crystal  symmetry  method  result
Zn6CuCa  P4/mmm  r2SCAN  volume of the conventional unit cell 138.2 Å³; number of atoms in the cell 8; volume per atom 17.27 Å³
SrBiTiNbO6  F-43m  r2SCAN  volume of the conventional unit cell (40 atoms) 508.4 Å³; volume per atom 12.71 Å³